BaPuO3 [Pnma]
functional: DFT (r2SCAN)
unit-cell volume (Z = 4): 337.0 Å³

niobium arsenide NbAs [I41md, tetragonal]
functional: SCAN
unit-cell volume: 139.9 Å³
number of atoms in the cell: 8

strontium silver tin oxide SrAg2SnO4 [C2/c, monoclinic]
functional: DFT (r2SCAN)
unit-cell volume (Z = 4): 520.3 Å³

BeNaKGeCl6 [R3, rhombohedral]
functional: hybrid DFT (HSE06)
unit-cell volume (hexagonal axes, Z = 3): 883.0 Å³
volume per atom: 29.43 Å³

NaZr2In3 intermetallic [P4/mmm, tetragonal]
functional: r2SCAN+rVV10
unit-cell volume (Z = 1): 136.9 Å³
volume per atom: 22.81 Å³

Cd2SeS [P-4m2, tetragonal]
functional: PET-OMAD-S+D3(BJ) (machine-learned potential)
unit-cell volume (4 atoms): 102.4 Å³

lutetium aluminum gallium oxide Lu2AlGaO6 [Cm, monoclinic]
functional: DFT (PBE)
unit-cell volume (20 atoms): 242.1 Å³

Cu3Sn intermetallic [I4/mmm, tetragonal]
functional: DFT (r2SCAN)
unit-cell volume: 112.0 Å³
number of atoms in the cell: 8
volume per atom: 14.00 Å³

LuRuIrSn [F-43m]
functional: DFT (r2SCAN)
unit-cell volume (16 atoms): 275.5 Å³

erbium platinum boride ErPt2B [P6222, hexagonal]
functional: DFT (r2SCAN)
unit-cell volume (12 atoms): 191.8 Å³
volume per atom: 15.98 Å³

CuSiP2 [I-42d, tetragonal]
functional: DFT-LDA
unit-cell volume: 275.1 Å³
number of atoms in the cell: 16

L12 Pt3Ti
functional: r2SCAN-L
unit-cell volume (4 atoms): 61.54 Å³

BN [P-6m2, hexagonal]
functional: rev-vdW-DF2
unit-cell volume (Z = 2): 35.36 Å³

TiSi2O6 [C222, orthorhombic]
functional: DFT (r2SCAN)
unit-cell volume: 281.0 Å³
number of atoms in the cell: 18

Ga5InAsSb5 [Pmm2, orthorhombic]
functional: PET-OMat-S (machine-learned potential)
unit-cell volume (12 atoms): 359.6 Å³

Zr6CO2 [P-31m, trigonal]
functional: r2SCAN+rVV10
unit-cell volume (Z = 1): 145.2 Å³

Ta3Ge2C2 [R-3m, rhombohedral]
functional: DFT (r2SCAN)
unit-cell volume (hexagonal axes, Z = 3): 288.8 Å³
volume per atom: 13.75 Å³

Tl-1212 Cu2YSr2TlO7
functional: DFT (r2SCAN)
unit-cell volume (Z = 1): 172.2 Å³

HgGeF6 [R-3]
functional: DFT (r2SCAN)
unit-cell volume (hexagonal axes, 24 atoms): 321.4 Å³

Ta4NbW5 intermetallic [Cmmm, orthorhombic]
functional: PET-MAD-S 1.6 (machine-learned potential)
unit-cell volume (20 atoms): 338.1 Å³
volume per atom: 16.90 Å³

wulfenite (MoPbO4)
functional: PET-OMAD-S (machine-learned potential)
unit-cell volume (Z = 4): 353.5 Å³
volume per atom: 14.73 Å³

RbKTcF6 [P-31c]
functional: DFT (r2SCAN)
unit-cell volume (18 atoms): 317.7 Å³

GeSi3 [R-3]
functional: DFT (PBE)
unit-cell volume (hexagonal axes): 463.0 Å³
number of atoms in the cell: 24

BaAu2Pb2 intermetallic [P21/m, monoclinic]
functional: PET-OMat-S (machine-learned potential)
unit-cell volume: 295.3 Å³
number of atoms in the cell: 10

CdSiH6 [R-3, rhombohedral]
functional: DFT (r2SCAN)
unit-cell volume (hexagonal axes): 226.8 Å³
number of formula units Z: 3
volume per atom: 9.450 Å³

HfPtHg intermetallic [P21/m, monoclinic]
functional: hybrid DFT (HSE06)
unit-cell volume (Z = 2): 112.7 Å³

Sn4OF6 [P212121, orthorhombic]
functional: hybrid DFT (HSE06)
unit-cell volume: 934.1 Å³
number of atoms in the cell: 44
volume per atom: 21.23 Å³

BeGeBi2 [P3m1, trigonal]
functional: PET-OMAD-S (machine-learned potential)
unit-cell volume (4 atoms): 110.6 Å³

TiZrHfPb3O9 [P3m1, trigonal]
functional: DFT (PBEsol)
unit-cell volume: 203.6 Å³
number of formula units Z: 1

Al3BSb3As [Amm2, orthorhombic]
functional: SevenNet-0 (machine-learned potential)
unit-cell volume (Z = 2): 398.9 Å³

Ti2Ni2PtSi [P21/m]
functional: DFT (r2SCAN)
unit-cell volume (Z = 2): 165.4 Å³

AgCu2Al intermetallic [P-3m1, trigonal]
functional: PET-MAD-S 1.6 (machine-learned potential)
unit-cell volume (Z = 1): 55.80 Å³